First-principles data

F6Rb2Rh in P-3m1, #164 by r²SCAN+D3(BJ) (remark: other calculations of this phase find no net moment) → magnetic moment 1.00 μB per formula unit
Co7Mn3 in P4/mmm, #123 by HSE06 (remark: not the ground state; doubtful) → magnetic moment 23.83 μB per formula unit
Fe2RhSn in F-43m, #216 by PBE → magnetic moment 5.2 μB/formula unit
Al2O6PbTi in P-3m1, #164 by PBE → magnetic moment 0.22 μB/formula unit
TlInS2 (thallium indium disulfide) in I-4m2, #119 by HSEsol → net moment 0.00 μB per formula unit
BaMgS4Si in I222, #23 by r2SCAN → net magnetic moment per formula unit 0.00 μB
Co8Ir15Zn9 in P3m1, #156 by r2SCAN → total spin moment 20.98 μB/formula unit
C4MgTa3 in R-3m, #166 by PBEsol → net moment per formula unit 0.00 μB
1T-tantalum(IV) sulfide by rev-vdW-DF2 → total magnetic moment per formula unit 0.00 μB
Cl6CuScTl2 in R3, #146 by r²SCAN+rVV10 → net moment 0.00 μB per formula unit
LiFePO4 in Cmcm by r²SCAN+U → magnetic moment per formula unit 0.00 μB
Mg2PtSb in F-43m by r2SCAN → net magnetic moment per formula unit 0.00 μB
Cu3Li4Mn3O16Sn2 in Cm, #8 by r²SCAN+U → net magnetic moment 6.00 μB per formula unit
FeO3Zr in R-3, #148 by r²SCAN+rVV10 → total magnetic moment per formula unit 4.0 μB
PbNd2S4 in I-42d by HSE06 (remark: 4f moments left out) → net moment 0.00 μB per formula unit
MgMnV2O6 in P1 by r2SCAN → total magnetic moment 7.0 μB per formula unit
Fe2SbS3 in Pm by r2SCAN → magnetic moment 0.00 μB/formula unit
KLaRu2O6 in Imm2 by optB88-vdW → magnetic moment 3.54 μB per formula unit
Nb4Si in P4/nbm, #125 by PBEsol → total magnetic moment per formula unit 0.00 μB
RbCuFeTe2 in I-4m2 by HSE06 (remark: not the ground state) → net moment per formula unit 4.00 μB
Ge5IrLi10O18 in C2, #5 by r2SCAN → magnetic moment 0.00 μB/formula unit
FeHf6Si2 in P-62m, #189 by r2SCAN → total spin moment per formula unit 2.33 μB
C3Ta2V in C2/m, #12 by r2SCAN → net magnetic moment per formula unit 0.00 μB
Ti6RhZn5 in Immm by r2SCAN → net moment 0.00 μB per formula unit